{"formula": "KPdNpSe3", "sg": "Cmcm", "xc": "r²SCAN+rVV10", "enthalpy of formation [eV per atom]": -1.27}
{"formula": "Y₃As₂S", "sg": "P3̄m1", "xc": "r2SCAN meta-GGA", "electronic density of states at the Fermi level N(E_F) [per eV per atom]": 0.25}
{"formula": "TiPt2Cu", "sg": "I4/mmm", "case": "(100) surface, 5.8 Å film", "xc": "MACE-MPA-0 (machine-learned potential)", "surface formation energy [J/m²]": 2.02}
{"formula": "ZrTi₂NiPd₃As₄", "sg": "Pm", "xc": "r2SCAN meta-GGA", "Zr 4d electron count per atom (filled states)": 3.2, "centre of gravity of the occupied Zr 4d states with respect to the Fermi energy [eV]": -2.98, "Ti 3d electron count per atom (filled states)": 2.9, "centre of gravity of the occupied Ti 3d states with respect to the Fermi energy [eV]": -2.18, "Ni 3d electron count per atom (filled states)": 8.9, "centre of gravity of the occupied Ni 3d states with respect to the Fermi energy [eV]": -2.08}
{"formula": "Sr₂ScAlS₅", "sg": "Cmc2₁", "xc": "r2SCAN meta-GGA", "one-dimensional rms displacement of Sr atoms at 298 K [Å]": 0.106, "one-dimensional rms displacement of Sc atoms at 298 K [Å]": 0.091, "one-dimensional rms displacement of Al atoms at 298 K [Å]": 0.094, "one-dimensional rms displacement of S atoms at 298 K [Å]": 0.096}
{"formula": "Ti₂V₄O₉", "sg": "P3̄c1", "xc": "r²SCAN+U", "√⟨u_c²⟩ of Ti at 298 K [Å]": 0.057, "√⟨u_⊥c²⟩ of Ti at 298 K [Å]": 0.062, "√⟨u_c²⟩ of V at 298 K [Å]": 0.058, "√⟨u_⊥c²⟩ of V at 298 K [Å]": 0.058, "√⟨u_c²⟩ of O at 298 K [Å]": 0.071, "√⟨u_⊥c²⟩ of O at 298 K [Å]": 0.068}
{"formula": "orthorhombic barium metasilicate", "case": "pressurized to 1.5 GPa", "xc": "DD-r²SCANH", "computed energy gap [eV]": 8.25}
{"formula": "BeAg₂SnTeSe₃", "sg": "P1", "xc": "HSE06 hybrid DFT", "computed energy gap [eV]": 1.35}
{"formula": "D023 Pd₃In", "case": "uniaxially strained by +2% along [001], zero transverse strain", "xc": "r2SCAN meta-GGA", "remark": "without LO-TO splitting", "top zone-centre optical mode [cm-1]": 188}
{"formula": "Cd₅TeS₄", "sg": "R3m", "xc": "r²SCAN+rVV10 shifted to the HSE06 gap", "computed blueshift of the absorption onset from the bandgap [eV]": 0.03, "E_onset (direct absorption, α = 10/μm) [eV]": 3.22, "direct absorption coefficient at 589 nm [per μm]": 2.2, "ideal PCE at 0.5 μm absorber thickness (direct transitions only) [%]": 13.1}
{"formula": "lithium chloride (100)/barium zirconate (100) junction", "xc": "r²SCAN+rVV10 with HSE06 band edges", "valence band offset of the film with respect to the substrate [eV]": -0.285, "conduction band offset of the film with respect to the substrate [eV]": 2.93}
{"formula": "Hf₄SiC₂", "sg": "Cmcm", "xc": "r2SCAN meta-GGA", "mean Bader basin volume V_Bader of Hf [Å³]": 13.8, "mean Bader basin volume V_Bader of Si [Å³]": 23.7, "mean Bader basin volume V_Bader of C [Å³]": 14.5}
{"formula": "zinc oxide (0001)A/tin disulfide (0001) junction", "xc": "r²SCAN+rVV10 with HSE06 band edges", "valence band offset of the film with respect to the substrate [eV]": -0.91, "conduction band offset of the film with respect to the substrate [eV]": -0.67}
{"formula": "PdSnS", "sg": "P2₁3", "case": "at a temperature of 300 K", "xc": "r2SCAN meta-GGA", "cutoff frequency for 50% of the phonon heat transport [cm-1]": 47, "cutoff frequency for 90% of the phonon heat transport [cm-1]": 88}
{"formula": "Ca₃AlN₃", "sg": "P2₁/c", "case": "point defect La_Ca, 4e site at (0.08, 0.14, 0.15), most favorable growth conditions for the defect", "xc": "r²SCAN with HSE06 band edges", "remark": "further charges may be stable", "E_form at the VBM (q = +1) [eV]": -1.55, "E_form at the VBM (q = -1) [eV]": 5.58}
{"formula": "HfSnTe₄", "sg": "C2/m", "xc": "GGA-PBEsol", "computed energy gap [eV]": 0.00}